Calculated properties

r2SCAN+rVV10 gives Y2Cs3Br9(01-12) surface in R-3c (Br-terminated, with Cs beneath) an average surface stress (f_xx + f_yy)/2 (positive in tension) of 0.2 N/m.